Simulation summary

Within r2SCAN, with faces that a learned potential relaxed and DFT didn't, V2B in I4/mcm is found to have a formation energy of a 5 nm particle, from slabs that a learned potential relaxed and DFT didn't of -0.312 eV per atom.
Fe₄Ga₄B in P4/mcc was studied in r2SCAN, with faces that a learned potential relaxed and DFT didn't, where its formation energy of a 5 nm particle, from slabs that a learned potential relaxed and DFT didn't equals 0.109 eV per atom.
Within r2SCAN, with faces that a learned potential relaxed and DFT didn't, Bi₂Zr₆O₁₅ in P2₁ (face: (4 1 -1)) is found to have a formation energy of a 5 nm particle, from slabs that a learned potential relaxed and DFT didn't of -3.050 eV per atom.